LaRhTe in No. 216 | r²SCAN+rVV10 and r²SCAN | largest shear thickness coupling k2 0.5 % | largest clamped film e31f 0.24 C/m² | largest harvesting figure 0.29 GPa
wurtzite-derived Zn<sub>3</sub>MoN<sub>4</sub> | r2SCAN | largest shear thickness coupling k2 1.6 % | largest clamped film e31f 0.59 C/m² | largest harvesting figure 2.5 GPa
CaSc<sub>2</sub>HfS<sub>6</sub> in No. 146 | r2SCAN | largest shear thickness coupling k2 0.6 % | largest clamped film e31f 0.32 C/m² | largest harvesting figure 0.6 GPa
Rb6Si10O23 in Amm2 | r2SCAN | largest shear thickness coupling k2 0.4 % | largest clamped film e31f 0.11 C/m² | largest harvesting figure 0.2 GPa
ZnBeSe2 in Cm | r2SCAN | largest shear thickness coupling k2 0.4 % | largest clamped film e31f 0.12 C/m² | largest harvesting figure 0.18 GPa
PbTeO3 in P41 | r2SCAN | largest shear thickness coupling k2 2.9 % | largest clamped film e31f 0.59 C/m² | largest harvesting figure 1.4 GPa
ZnBe<sub>2</sub>S<sub>3</sub> in No. 43 | r2SCAN | largest shear thickness coupling k2 0.2 % | largest clamped film e31f 0.09 C/m² | largest harvesting figure 0.1 GPa
Rb<sub>2</sub>V<sub>3</sub>O<sub>8</sub> in No. 100 | r²SCAN+U and HSE06 | largest shear thickness coupling k2 10.5 % | largest clamped film e31f 0.24 C/m² | largest harvesting figure 0.91 GPa
Y<sub>6</sub>Al<sub>2</sub>SiS<sub>14</sub> in No. 143 | r2SCAN | largest shear thickness coupling k2 21.9 % | largest clamped film e31f 1.71 C/m² | largest harvesting figure 14.2 GPa